Within HSE06 hybrid DFT, LiAsO₃ [No. 15] is found to have a magnetic moment of 0.00 μB per formula unit.
ZnCu₃Mg₂ [No. 166] was studied in r2SCAN meta-GGA, where its magnetic moment equals 0.00 μB per formula unit.
Within DFT (PBEsol), Eu2STe [R-3m] is found to have a magnetic moment of 13.92 μB per formula unit.
Within r²SCAN+U, Zn3Mo2O8(TeO3) [C2/m] is found to have a magnetic moment of 0.00 μB per formula unit.
FeSr₂BaO₅ [No. 71] was studied in optB86b-vdW+U, where its magnetic moment equals 4.00 μB per formula unit.
FeMn₈Ge [No. 4] was studied in r2SCAN meta-GGA, where its magnetic moment equals 8.75 μB per formula unit.
OsCs₂O₄Br₂ [No. 1] was studied in r²SCAN+rVV10, where its magnetic moment equals 0.00 μB per formula unit.
Pd₂Co [No. 71] was studied in r2SCAN meta-GGA, where its magnetic moment equals 2.75 μB per formula unit.
Within r²SCAN+U, CrAl₃O₆ [No. 7] is found to have a magnetic moment of 0.00 μB per formula unit.
ThBiDyO₂ [No. 129] was studied in r2SCAN meta-GGA (remark: 4f moments left out), where its magnetic moment equals 0.00 μB per formula unit.
Within r2SCAN meta-GGA, CoMn₃B₄ [No. 6] is found to have a magnetic moment of 6.71 μB per formula unit.
Within r2SCAN meta-GGA, C40 TiSi₂ [No. 180] is found to have a magnetic moment of 0.00 μB per formula unit.